With PET-OMat-S (machine-learned potential), we obtain for Sr₄SeSTe₂ (Pmm2, No. 25) a unit cell volume of 270.0 Å³, a number of atoms in the cell of 8 and a volume per atom of 33.75 Å³.
Calculations on MgCdHgTe3 (Imm2) with LDA (remark: doubtful: the cell isn't fully relaxed) yield a unit-cell volume of 402.0 Å³, a number of formula units Z of 2 and a volume per atom of 33.50 Å³.
With r2SCAN+D3(BJ)-ATM, we obtain for calcite calcium carbonate (R3̄c, No. 167) a volume of the conventional unit cell (hexagonal axes) of 364.7 Å³, a number of formula units Z of 6 and a volume per atom of 12.16 Å³.
With PBE, we obtain for CrSeF (Cm, No. 8) a unit cell volume of 423.4 Å³ and a number of atoms in the cell of 24.
With r2SCAN, we obtain for Ba₂SrF₆ (Immm, No. 71) a conventional cell volume of 334.1 Å³, a number of formula units Z of 2 and a volume per atom of 18.56 Å³.
With r2SCAN, we obtain for Mg₂Sc₃TiC₂Sn₂ (Fmmm, No. 69) a conventional cell volume (Z = 4) of 696.9 Å³.
With WC, we obtain for Fe6PtPd (Fm-3m) a volume of the conventional unit cell (32 atoms) of 398.3 Å³.
With r2SCAN, we obtain for Tl2AgNp3O12 (R-3m) a volume of the unit cell (hexagonal axes) of 898.0 Å³, a number of atoms in the cell of 54 and a volume per atom of 16.63 Å³.
With LDA, we obtain for AlBN₂ (P6̄m2, No. 187) a unit cell volume (4 atoms) of 47.33 Å³ and a volume per atom of 11.83 Å³.
With HSE06, we obtain for NbRu5Al4 (P4/mmm) a conventional cell volume of 137.0 Å³ and a number of atoms in the cell of 10.
Calculations on Ti₂Rh₂AsP (P4̄m2, No. 115) with optB86b-vdW yield a unit cell volume of 97.44 Å³ and a number of formula units Z of 1.
With r2SCAN+rVV10, we obtain for FrSbCl6 (C2/c) a conventional cell volume (32 atoms) of 953.0 Å³.
With HSE06, we obtain for Pt₂Ni₃Pb₄ (P3m1, No. 156) a unit cell volume (9 atoms) of 169.4 Å³.
With rev-vdW-DF2, we obtain for WSnSe₄ (P6̄m2, No. 187) a unit-cell volume of 138.6 Å³, a number of atoms in the cell of 6 and a volume per atom of 23.10 Å³.
With r2SCAN, we obtain for CoTeS (Pmn2₁, No. 31) a cell volume V (Z = 2) of 109.5 Å³.
With HSE06, we obtain for Zn4SnSb (P4/mmm) a volume of the conventional unit cell (Z = 1) of 133.0 Å³.
Calculations on Pd₃InSn₂ (P6₃/mmc, No. 194) with r2SCAN yield a unit cell volume (12 atoms) of 246.2 Å³.
With r2SCAN, we obtain for Ta3Mo (Fm-3m) a volume of the unit cell of 277.9 Å³, a number of atoms in the cell of 16 and a volume per atom of 17.37 Å³.
With r2SCAN, we obtain for MoPd₆Cu (P4/mmm, No. 123) a cell volume V of 116.0 Å³ and a number of formula units Z of 1.
Calculations on Al₂PAs (P4̄m2, No. 115) with r2SCAN yield a unit cell volume of 86.54 Å³ and a number of formula units Z of 1.
Calculations on Zn₃CdHg₂O₆ (Cm, No. 8) with PBEsol yield a cell volume V (24 atoms) of 306.4 Å³.
With r2SCAN, we obtain for MgO (P63/mmc) a unit cell volume of 186.4 Å³ and a number of atoms in the cell of 20.
With PBE, we obtain for Cd₃CoSe₃S (Amm2, No. 38) a unit cell volume of 425.7 Å³ and a number of formula units Z of 2.
Calculations on gamma-indium monoselenide with B3LYP (remark: it relaxed far from the starting structure) yield a cell volume V (hexagonal axes) of 582.6 Å³ and a number of formula units Z of 6.